First-principles data

Compound  Symmetry  Theory  Result
MgGeAs2  Pna2_1  GGA-PBEsol  cell volume 395.6 Å³; number of atoms in the cell 16; volume per atom 24.72 Å³
MnCr2SnSe6  R3  MACE-MPA-0 (machine-learned potential)  cell volume (hexagonal axes, Z = 3) 667.7 Å³
Sc2MoAl3  R-3m  PET-OMAD-S (machine-learned potential)  cell volume (hexagonal axes) 319.6 Å³; number of formula units Z 3
HfTiMnIr  P4mm  r²SCAN  cell volume (4 atoms) 60.45 Å³